First-principles data

Compound; Space group; Method; Result
Ca3Al3N5; P-1; r²SCAN; "high-frequency relative permittivity 4.80; lattice contribution to the static dielectric constant 11.4; refractive index 2.19; refractive index anisotropy (Δn) 0.038; optical reflectivity at photon energies below E_g 0.139; electronic dipole polarizability 19.4 Å³ per formula unit"
Ba2Ge5Si3O18; P-6; HSE06; "high-frequency relative permittivity 2.85; refractive index 1.69; refractive index anisotropy (Δn) 0.016; optical reflectivity at photon energies below E_g 0.066; electronic dipole polarizability 34.5 Å³ per formula unit"
tin(II) phosphite; Cc; r2SCAN and r2SCAN+rVV10; "high-frequency relative permittivity 3.49; lattice contribution to the static dielectric constant 5.72; refractive index 1.87; refractive index anisotropy (Δn) 0.061; optical reflectivity at photon energies below E_g 0.092; electronic dipole polarizability 9.07 Å³ per formula unit"
6H-perovskite Ba₃DyRu₂O₉; -; HSE06; "high-frequency relative permittivity 5.59; refractive index 2.36; refractive index anisotropy (Δn) 0.504; optical reflectivity at photon energies below E_g 0.164; electronic dipole polarizability 31.6 Å³ per formula unit"
C3H9Cl3GaOP; Cc; HSE06; "high-frequency relative permittivity 2.44; refractive index 1.56; refractive index anisotropy (Δn) 0.019; optical reflectivity at photon energies below E_g 0.048; electronic dipole polarizability 18.5 Å³ per formula unit"
Mn(SeO₄)₂; C2/m; r2SCAN+rVV10 and HSE06; "high-frequency relative permittivity 3.56; lattice contribution to the static dielectric constant 3.95; refractive index 1.89; refractive index anisotropy (Δn) 0.593; optical reflectivity at photon energies below E_g 0.094; electronic dipole polarizability 16.2 Å³ per formula unit"
CaZnSi3O8; P-1; r²SCAN; "high-frequency relative permittivity 2.63; lattice contribution to the static dielectric constant 3.54; refractive index 1.62; refractive index anisotropy (Δn) 0.028; optical reflectivity at photon energies below E_g 0.056; electronic dipole polarizability 14.2 Å³ per formula unit"
Sr4Fe4O11; Cmmm; r2SCAN+U and PBEsol+U; "high-frequency relative permittivity 9.46; lattice contribution to the static dielectric constant 22.5; refractive index 3.08; refractive index anisotropy (Δn) 0.586; optical reflectivity at photon energies below E_g 0.259; electronic dipole polarizability 40.8 Å³ per formula unit"
WMo₂Te₂Se₄; P3m1; HSE06; "high-frequency relative permittivity 12.6; refractive index 3.56; refractive index anisotropy (Δn) 1.563; optical reflectivity at photon energies below E_g 0.315; electronic dipole polarizability 39.1 Å³ per formula unit"
betaI-lithium cobalt silicate; -; HSE06; "high-frequency relative permittivity 2.87; refractive index 1.69; refractive index anisotropy (Δn) 0.038; optical reflectivity at photon energies below E_g 0.066; electronic dipole polarizability 7.51 Å³ per formula unit"
SrTi₂O₅; Cmcm; r²SCAN; "high-frequency relative permittivity 5.22; frequency of the lowest Γ-point optical mode 78 cm-1; maximum phonon frequency ω_max at Γ (with NAC) 757 cm-1; average frequency of the IR-active modes 144 cm-1; lowest principal static relative permittivity 28.9"
KCd(NO₂)₃; R3; r²SCAN; "high-frequency relative permittivity 2.72; lattice contribution to the static dielectric constant 4.75; refractive index 1.65; refractive index anisotropy (Δn) 0.001; optical reflectivity at photon energies below E_g 0.060; electronic dipole polarizability 13.0 Å³ per formula unit"